Q: What does r2SCAN give for the (001) facet of Sr$_{3}$AlN$_{3}$ (space group P2$_{1}$/c, #14) (outermost layer Sr, subsurface N)?
A: The surface energy is 0.93 J/m2.

Task: estimate the LDA result for Na4SrCSe (space group P-6m2, #187).
Answer: density of states within about 0.2 eV of the Fermi level 0.221 states/eV per atom

Task: estimate the PET-OMAD-S (machine-learned potential) result for TaNb$_{6}$VC$_{4}$ (space group P3m1, #156).
Answer: bulk modulus 195 GPa

Task: estimate the r2SCAN result for Ca$_{6}$Pd$_{2}$Si (space group P-62m, #189).
Answer: shear modulus 15.3 GPa, Young's modulus 40.8 GPa, Poisson ratio 0.33, density 3.23 g/cm³, hydrostatic bulk modulus 40.2 GPa and universal anisotropy index 1.2

Q: What does PBEsol give for Ag$_{2}$GaBTe$_{2}$Se$_{2}$ (space group C2, #5) (remark: doubtful)?
A: The mean electronic relative permittivity is 11.12 and the long-wavelength refractive index (mean over directions) is 3.335.

Task: estimate the r2SCAN result for Na3Sm2YS6 (space group C2/m).
Answer: mean Bader charge (Na) 0.87 e, mean Bader charge (Sm) 1.95 e, mean Bader charge (Y) 2.04 e and mean Bader charge (S) -1.42 e

Task: estimate the HSE06 + spin-orbit coupling result for valence-band holes in Sr$_{2}$SnSbP (space group P2$_{1}$/m, #11).
Answer: Seebeck coefficient at 600 K (doping 1e+18 per cm³) 659 μV/K, Seebeck coefficient at 600 K (doping 1e+19 per cm³) 463 μV/K, Seebeck coefficient at 600 K (doping 1e+20 per cm³) 264 μV/K and Seebeck coefficient at 600 K (doping 1e+21 per cm³) 63 μV/K

Q: What does r2SCAN give for YPtAsO$_{6}$ (space group P-31c, #163)?
A: The density is 7.08 g/cm³, the energy above competing phases is 51 meV/atom and the cohesive energy is 5.21 eV/atom.

Task: estimate the r2SCAN result for Pd3InSb2 (space group Cmcm).
Answer: mean Bader basin volume (Pd) 19.2 Å³, mean Bader basin volume (In) 19.5 Å³ and mean Bader basin volume (Sb) 22.4 Å³

Task: estimate the r2SCAN+U shifted to the HSE06 gap result for NiPt$_{3}$O$_{6}$ (space group Cmmm, #65).
Answer: onset of direct absorption at 10 per μm 1.48 eV and efficiency of an ideal solar cell 0.5 μm thick by direct absorption 29.3 %

Task: estimate the r2SCAN result for ScHf4In (space group Cmmm).
Answer: net spin moment (with spin-orbit coupling) 0.43 μB per formula unit

Task: estimate the r2SCAN+rVV10 result for cubic AlP(110) deposited on hexagonal LaBr$_{3}$(11-20).
Answer: work of separation 0.25 J/m², shortest distance across 2.46 Å and interface dipole 0.65 eV

Task: estimate the r2SCAN result for NiRh$_{6}$Ga$_{5}$ (space group Immm, #71).
Answer: net magnetic moment 0.00 μB/atom

Q: What does r2SCAN with the gap of VASP's r2SCAN, with independent particles give for Hg$_{2}$ZnTe$_{3}$ (space group I-4m2, #119) (gap: own, wavelength: 248, period: 100, width: 30, height: 150)?
A: The film's refractive index n at 248 nm is 2.18 and the film's extinction coefficient k at 248 nm is 2.03.

Q: What does r2SCAN give for MnCo$_{4}$Al$_{2}$In (space group Pmmm, #47) (remark: doubtful)?
A: The lowest optical phonon at the zone centre (negative if imaginary) is 97.03 cm⁻¹.

Task: estimate the HSE06 result for F on O's site in La3SbO3 (space group C2/m) (site 4i at 0.31 0 0.59).
Answer: transition level above valence band (+1/0) 0.72 eV, transition level below conduction band (+1/0) 0.58 eV, transition level above valence band (0/-1) 0.91 eV and transition level below conduction band (0/-1) 0.39 eV

Q: What does HSE06+D3 give for an atomically thin sheet of HfZr$_{2}$S$_{3}$Se$_{3}$ (space group R3, #146) (3L) (remark: doubtful)?
A: The surface electron affinity is 5.11 eV.

Task: estimate the HSE06 result for the (0001) facet of LiMg$_{4}$Ru$_{2}$H$_{13}$ (space group P6$_{3}$/mmc, #194) (outermost layer MgH$_{3}$, subsurface Ru, from the bulk band edges).
Answer: surface electron affinity 1.78 eV

Task: estimate the r2SCAN result for Y$_{2}$ZrS$_{5}$ (space group Pnma, #62).
Answer: gap slope with pressure -15.3 meV/GPa, calculated gap slope with log volume 1.37 eV, calculated least direct gap slope with log volume 1.37 eV and hydrostatic bulk modulus 89.3 GPa

Q: What does HSE06 give for K$_{2}$HgPbO$_{4}$ (space group P2/m, #10)?
A: The lowest optical phonon at the zone centre (negative if imaginary) is 47.66 cm⁻¹.

Task: estimate the r2SCAN+rVV10 shifted to the HSE06 gap result for Na$_{2}$SrZrCl$_{8}$ (space group P2/m, #10).
Answer: onset of direct absorption at 1 per μm 4.29 eV, calculated onset above band gap 0.36 eV, onset of direct absorption at 10 per μm 4.87 eV, direct absorption at 589 nm 0.00 per μm and efficiency of an ideal solar cell 0.5 μm thick by direct absorption 0.0 %

Task: estimate the r2SCAN result for WRu6Ir (space group P-6m2).
Answer: volume 13.8 Å³/atom

Q: What does r2SCAN give for ZrPd$_{5}$Sn (space group P4/mmm, #123)?
A: The electrons per atom (filled shells, Zr 4d) is 2.7, the band centre from the Fermi level (filled shells, Zr 4d) is -3.70 eV, the electrons per atom (filled shells, Pd 4d) is 9.3, the band centre from the Fermi level (filled shells, Pd 4d) is -3.71 eV, the electrons per atom (filled shells, Sn 5s) is 1.4 and the band centre from the Fermi level (filled shells, Sn 5s) is -8.42 eV.

Q: What does r2SCAN give for the (102) facet of Zn$_{2}$OSe (space group I-42d, #122)?
A: The surface energy is 0.54 J/m2.